Computed values

DFT-r2SCAN run on Zr₃Ga₃Al in C2/m, No. 12 finished: occupation n_4d per Zr atom = 3.1, DOS-weighted average of E − EF over occupied Zr 4d states = -1.65 eV, occupation n_4s per Ga atom = 1.0, DOS-weighted average of E − EF over occupied Ga 4s states = -6.84 eV, occupation n_4p per Ga atom = 2.4, DOS-weighted average of E − EF over occupied Ga 4p states = -2.71 eV
r2SCAN+rVV10 run on K2CaCu2Cl6 in C2/m finished: occupation n_3p per K atom = 6.0, K 3p-band center vs. VBM (occupied states) = -13.55 eV, occupation n_3d per Cu atom = 9.8, Cu 3d-band center vs. VBM (occupied states) = -0.85 eV, occupation n_3p per Cl atom = 5.7, Cl 3p-band center vs. VBM (occupied states) = -3.72 eV
DFT-r2SCAN run on Co₃Ta₂S₈ in Pbam, No. 55 finished: occupation n_3d per Co atom = 7.6, DOS-weighted average of E − EF over occupied Co 3d states = -2.02 eV, occupation n_5d per Ta atom = 3.8, occupation n_3p per S atom = 4.4, DOS-weighted average of E − EF over occupied S 3p states = -3.47 eV
r2SCAN+rVV10 run on AgPbOBr in P4/nmm finished: occupation n_2p per O atom = 4.9, O 2p-band center vs. VBM (occupied states) = -2.29 eV, occupation n_4p per Br atom = 5.5, Br 4p-band center vs. VBM (occupied states) = -3.88 eV
r2SCAN+rVV10 run on C₁₅H₁₀BrFO in P1̄, No. 2 finished: occupation n_2p per C atom = 2.8, C 2p-band center vs. VBM (occupied states) = -4.79 eV, occupation n_1s per H atom = 0.7, H 1s-band center vs. VBM (occupied states) = -5.78 eV, occupation n_2p per O atom = 4.6, O 2p-band center vs. VBM (occupied states) = -2.95 eV
DFT-r2SCAN run on La₆CO₅ in C2/m, No. 12 finished: occupation n_5d per La atom = 1.7, DOS-weighted average of E − EF over occupied La 5d states = -3.09 eV, occupation n_4f per La atom = 0.2, DOS-weighted average of E − EF over occupied La 4f states = -2.92 eV, occupation n_2p per C atom = 3.0, DOS-weighted average of E − EF over occupied C 2p states = -1.88 eV
r2SCAN+rVV10 run on Sr₂SnBi₄ in P4̄m2, No. 115 finished: occupation n_5s per Sn atom = 1.5, DOS-weighted average of E − EF over occupied Sn 5s states = -7.74 eV, occupation n_5p per Sn atom = 2.6, occupation n_6s per Bi atom = 1.8, DOS-weighted average of E − EF over occupied Bi 6s states = -10.74 eV, occupation n_6p per Bi atom = 3.7
DFT-r2SCAN run on Tl2GaF5 in Cmcm finished: occupation n_4p per Ga atom = 0.6, Ga 4p-band center vs. VBM (occupied states) = -4.19 eV, occupation n_2p per F atom = 5.6, F 2p-band center vs. VBM (occupied states) = -2.65 eV
DFT-r2SCAN run on AuSn₂P in R3̄m, No. 166 finished: occupation n_5d per Au atom = 9.6, DOS-weighted average of E − EF over occupied Au 5d states = -4.83 eV, occupation n_5s per Sn atom = 1.6, DOS-weighted average of E − EF over occupied Sn 5s states = -6.81 eV, occupation n_5p per Sn atom = 2.3, DOS-weighted average of E − EF over occupied Sn 5p states = -3.95 eV
DFT-r2SCAN run on La2Ni4GaSi in P-3m1 finished: occupation n_5d per La atom = 2.2, DOS-weighted average of E − EF over occupied La 5d states = -2.45 eV, occupation n_4f per La atom = 0.2, DOS-weighted average of E − EF over occupied La 4f states = -1.75 eV, occupation n_3d per Ni atom = 8.9, DOS-weighted average of E − EF over occupied Ni 3d states = -2.00 eV
r2SCAN+rVV10 run on Ac₃SiSe₂ in Immm, No. 71 finished: occupation n_6d per Ac atom = 2.0, occupation n_5f per Ac atom = 0.3, DOS-weighted average of E − EF over occupied Ac 5f states = -3.02 eV, occupation n_3p per Si atom = 3.1, DOS-weighted average of E − EF over occupied Si 3p states = -1.51 eV, occupation n_4p per Se atom = 4.5
DFT-r2SCAN run on ScTa4C4 in I4/m finished: occupation n_3d per Sc atom = 1.9, DOS-weighted average of E − EF over occupied Sc 3d states = -2.90 eV, occupation n_5d per Ta atom = 3.8, occupation n_2p per C atom = 3.3, DOS-weighted average of E − EF over occupied C 2p states = -4.80 eV
r2SCAN+U+rVV10 run on NbVCl6 in P-31m finished: occupation n_4d per Nb atom = 3.6, occupation n_3d per V atom = 3.6, V 3d-band center vs. VBM (occupied states) = -1.65 eV, occupation n_3p per Cl atom = 5.3, Cl 3p-band center vs. VBM (occupied states) = -4.13 eV
r2SCAN+rVV10 run on La₃PSe₂ in Immm, No. 71 finished: occupation n_5d per La atom = 2.0, occupation n_4f per La atom = 0.2, DOS-weighted average of E − EF over occupied La 4f states = -2.42 eV, occupation n_3p per P atom = 3.8, DOS-weighted average of E − EF over occupied P 3p states = -2.76 eV, occupation n_4p per Se atom = 4.5
DFT-r2SCAN run on Ba₂ZnIn₃Ga₄ in P4̄m2, No. 115 finished: occupation n_5p per In atom = 2.3, DOS-weighted average of E − EF over occupied In 5p states = -3.15 eV, occupation n_4s per Ga atom = 1.2, DOS-weighted average of E − EF over occupied Ga 4s states = -6.15 eV, occupation n_4p per Ga atom = 2.5, DOS-weighted average of E − EF over occupied Ga 4p states = -2.63 eV
DFT-r2SCAN run on Am₆ReO₁₂ in R3̄, No. 148 finished: occupation n_2p per O atom = 4.7, DOS-weighted average of E − EF over occupied O 2p states = -4.47 eV